First-principles data

crystal & space group & theory & remark & result \\
\hline
TiPb2NbO6 & Pmm2 & MACE-MPA-0 (machine-learned potential) & - & unit cell volume (Z = 1) 136.8 Å³; volume per atom 13.68 Å³ \\
ordered Mg$_{0.2}$Cd$_{0.8}$Se & R3m, #160 & PET-OMat-S (machine-learned potential) & - & unit cell volume (hexagonal axes) 878.8 Å³; number of atoms in the cell 30 \\
MoSi2-type Hf2Cu & I4/mmm & LDA & - & unit cell volume (Z = 2) 105.1 Å³ \\
manganese(III) arsenate (MnAsO$_{4}$) & C2/c, #15 & r²SCAN+U & - & unit cell volume 283.9 Å³; number of atoms in the cell 24 \\
ReSTe & R3m, #160 & PBE+D3(BJ) & - & unit cell volume (hexagonal axes) 178.4 Å³; number of atoms in the cell 9 \\
SnGe2Te3 & P-3m1 & r2SCAN & - & unit cell volume 170.4 Å³; number of atoms in the cell 6 \\
GdOI & P4/nmm & r²SCAN+rVV10 & - & unit cell volume 144.4 Å³; number of formula units Z 2 \\
cubic cesium silver bismuth iodide & - & r2SCAN & - & unit cell volume 1792 Å³; number of formula units Z 4 \\
lanthanum disilicate (La$_{2}$Si$_{2}$O$_{7}$) & C2/m, #12 & CHGNet 0.3.0 (machine-learned potential) & - & unit cell volume 330.2 Å³; number of formula units Z 2 \\
NaTl2Cl3 & Cmmm & r2SCAN & - & unit cell volume (Z = 2) 345.4 Å³; volume per atom 28.78 Å³ \\
CdMn2Te3 & P-3m1 & PBE & - & unit cell volume 307.8 Å³; number of atoms in the cell 12 \\
ordered Ga$_{0.5}$Al$_{0.5}$As$_{0.25}$Sb$_{0.75}$ & C2, #5 & MACE-MPA-0 (machine-learned potential) & - & unit cell volume (16 atoms) 450.2 Å³ \\
LuAP (LuAlO$_{3}$) & R3m, #160 & SevenNet-0+D3(BJ) (machine-learned potential) & - & unit cell volume (hexagonal axes, Z = 3) 150.6 Å³ \\
Pt$_{2}$Te$_{3}$Se & C2/m, #12 & r²SCAN+rVV10 & - & unit cell volume 573.8 Å³; number of formula units Z 4 \\
LaPdGaN & P4/nmm, #129 & HSE03 & - & unit cell volume 140.8 Å³; number of formula units Z 2 \\
Y2Pt6CuB & R-3m & r2SCAN & - & unit cell volume (hexagonal axes, 30 atoms) 522.0 Å³ \\
CsAlGe3O8 & P-1 & r2SCAN & - & unit cell volume (78 atoms) 1079 Å³ \\
NaAg2EuTe4 & I4mm & r²SCAN+rVV10 & - & unit cell volume (Z = 2) 434.6 Å³; volume per atom 27.16 Å³ \\
Na$_{2}$Ba$_{4}$W$_{2}$O$_{11}$ & Amm2, #38 & r2SCAN & - & unit cell volume 595.5 Å³; number of atoms in the cell 38 \\
RuPt$_{2}$Al$_{4}$ & C2/m, #12 & PBEsol & - & unit cell volume 214.4 Å³; number of atoms in the cell 14 \\
LaAu$_{2}$Cu$_{2}$ & I4/mmm, #139 & GAM & doubtful: it relaxed to a cell whose proportions differ from the given one's by over 8% & unit cell volume 217.5 Å³; number of formula units Z 2; volume per atom 21.75 Å³ \\
HfTaB$_{2}$ & Amm2, #38 & r2SCAN & - & unit cell volume (8 atoms) 96.00 Å³ \\
LiH2N & Cm & PBEsol & - & unit cell volume (8 atoms) 59.67 Å³; volume per atom 7.459 Å³ \\
AuSb2 & Pa-3 & PBE & - & unit cell volume (12 atoms) 311.7 Å³ \\
MnIn$_{2}$O$_{5}$ & Pnma, #62 & r²SCAN+U & - & unit cell volume (32 atoms) 364.2 Å³; volume per atom 11.38 Å³ \\
GeBi$_{2}$Sb$_{2}$Te$_{7}$ & P-3m1, #164 & rVV10 & - & unit cell volume (Z = 1) 407.3 Å³; volume per atom 33.94 Å³ \\
Gd2S3-type scandium oxide & - & PBEsol & - & unit cell volume 202.7 Å³; number of atoms in the cell 20 \\
CsCl-type thallium bromide & Pm-3m, #221 & PBEsol & - & unit cell volume (Z = 1) 59.92 Å³ \\
BaCu2S2 & C2/m & r²SCAN+rVV10 & - & unit cell volume (10 atoms) 252.1 Å³ \\
Ti4C3 & Cmmm & SCAN+rVV10 & - & unit cell volume 160.2 Å³; number of atoms in the cell 14; volume per atom 11.44 Å³ \\
C$_{2}$H$_{10}$N$_{2}$Te$_{5}$ & P2$_{1}$2$_{1}$2, #18 & r²SCAN+D3(BJ) & - & unit cell volume 567.9 Å³; number of atoms in the cell 38 \\
WMoCo2 & P4/mmm & LDA & - & unit cell volume (4 atoms) 49.25 Å³; volume per atom 12.31 Å³ \\